Simulation summary

Task: estimate the r²SCAN+rVV10 result for HgGaPaCl$_{6}$ in P$\bar{3}$1c.
Answer: mean Bader charge (Hg) 0.08 e, mean Bader charge (Ga) 0.80 e, mean Bader charge (Pa) 2.63 e and mean Bader charge (Cl) -0.59 e

Q: What does r²SCAN+DMFT at 600 K with a fixed double counting give for LaFeGa$_{5}$Ge in P4mm (double counting: fixed, bands: r2scan, kelvin: 600)?
A: The magnetic ions' share of the states at the poorer edge of the gap by DMFT, taken as 0 if there is no gap or a wide band sets it is 0.00 %.

Task: estimate the r²SCAN result for Sc$_{2}$RhIn$_{8}$ in P4/mmm.
Answer: reflectance (450 nm) 59 %, reflectance (550 nm) 64 %, reflectance (633 nm) 64 % and reflectance (650 nm) 64 %

Q: What does r²SCAN+rVV10 give for BeSiN$_{2}$ (010) on AlF$_{3}$ (11$\bar{2}$0), fit 2?
A: The work of separation is 1.73 J/m², the shortest distance across is 1.63 Å and the interface dipole is -1.16 eV.

Q: What does r²SCAN+rVV10 give for La$_{4}$Te$_{7}$ in P$\bar{4}$2m?
A: The bulk modulus is 54 GPa.

Task: estimate the r²SCAN result for Nb$_{2}$V$_{3}$Ge in P6$_{3}$/mmc.
Answer: volume 15.0 Å³/atom

Task: estimate the r²SCAN result for Ca3(BO3)2 in Pnnm.
Answer: static dielectric constant 7.9

Q: What does r²SCAN give for a neutral vacant O site (next to 2 Ta) in K$_{3}$TiTa$_{2}$O$_{9}$ in P$\bar{3}$m1 (periodic cell with 30 atoms)?
A: The mean outward shift of the defect site's first shell of neighbours is 0.267 Å and the largest shift of a host atom is 0.267 Å.

Task: estimate the r²SCAN result for SrZrTeO$_{6}$ in P$\bar{3}$1c.
Answer: rms displacement along one axis at 0 K (Sr) 0.042 Å, rms displacement along one axis at 0 K (Zr) 0.037 Å, rms displacement along one axis at 0 K (Te) 0.031 Å and rms displacement along one axis at 0 K (O) 0.057 Å

Q: What does r²SCAN give for MgCrAu$_{14}$ in P4/mmm?
A: The electrons per atom (filled shells, Cr 3d) is 5.0, the band centre from the Fermi level (filled shells, Cr 3d) is -1.62 eV, the electrons per atom (filled shells, Au 5d) is 9.8 and the band centre from the Fermi level (filled shells, Au 5d) is -4.49 eV.

Q: What does r²SCAN+rVV10 give for Al (111) on CaBr$_{2}$ (110) (remark: this method failed a lab check: work of separation)?
A: The work of separation is 0.202 J/m².

Task: estimate the r²SCAN+SOC result for WMo$_{2}$Se$_{4}$S$_{2}$ in P3m1.
Answer: valence spin splitting 0.00 meV and conduction spin splitting 18 meV

Q: What does r²SCAN with HSE06 band edges give for Se on Zn's site in Zn2SeS in P3m1 (site 1b at 1/3 2/3 0.48, in the growth that favours it most) (remark: further charges may be stable)?
A: The formation energy with Fermi level at valence band top (charge +2) is 1.08 eV, the formation energy with Fermi level at valence band top (charge +1) is 1.36 eV, the formation energy with Fermi level at valence band top (charge 0) is 2.12 eV, the formation energy with Fermi level at valence band top (charge -1) is 3.94 eV and the formation energy with Fermi level at valence band top (charge -2) is 5.56 eV.

Task: estimate the r²SCAN+rVV10 result for Sr$_{2}$RhAs$_{2}$ in C2/m.
Answer: formation energy -1.02 eV/atom

Q: What does HSE give for Sc$_{4}$C$_{3}$ in I$\bar{4}$3d?
A: The lattice thermal conductivity in its best direction at 300 K by the Boltzmann equation in HSE06 is 11.79 W/(m K).

Task: estimate the HSE12s+SOC result for K$_{2}$PtS$_{2}$ in Immm.
Answer: theoretical smallest direct gap 3.166 eV

Task: estimate the r²SCAN+rVV10 result for MgPtCl$_{6}$ in C2/m.
Answer: energy above hull 42 meV/atom, cohesive energy 3.17 eV/atom, density 3.92 g/cm³ and formation energy with spin-orbit coupling -1.204 eV/atom

Q: What does r²SCAN+rVV10 with HSE06 band edges give for Li on Cd's site in MgCd2ZnSe4 in I-4 (site 2c at 0 0.5 0.25, in the growth that favours it most) (remark: further charges may be stable)?
A: The formation energy with Fermi level in mid gap is 0.31 eV.

Task: estimate the r²SCAN result for Sr$_{3}$Ga$_{3}$Ge$_{2}$TaO$_{14}$ in P321.
Answer: energy above hull 0.0 meV/atom, cohesive energy 5.62 eV/atom, density 5.43 g/cm³ and formation energy with spin-orbit coupling -2.599 eV/atom

Task: estimate the r²SCAN+U and HSE06 result for NiIn$_{2}$GeO$_{6}$ in R3.
Answer: electronic permittivity 4.17, ionic permittivity 7.86, refractive index 2.04, birefringence 0.051, reflectance below the gap 0.117 and electronic polarisability 13.5 Å³ per formula unit

Task: estimate the r²SCAN+rVV10 result for HfSe$_{2}$ (0001) on Ta$_{3}$N$_{5}$ (001).
Answer: work of separation 0.46 J/m², shortest distance across 2.95 Å and interface dipole -0.01 eV

Task: estimate the r²SCAN result for Zr3RhN in Cmcm.
Answer: elastic constant (C11) 262 GPa, elastic constant (C12) 142 GPa, elastic constant (C13) 117 GPa, elastic constant (C22) 251 GPa, elastic constant (C23) 115 GPa and elastic constant (C33) 282 GPa

Q: What does HSE give for a native S interstitial in Mg$_{2}$GeS$_{4}$ in Pnma?
A: The transition level above valence band (+2/0) is 0.76 eV, the transition level below conduction band (+2/0) is 2.73 eV, the transition level above valence band (0/-2) is 3.15 eV and the transition level below conduction band (0/-2) is 0.35 eV.

Q: What does r²SCAN and HSE06 give for CuZn2TeO6 in P21/c?
A: The highest polar longitudinal frequency is 802 cm-1.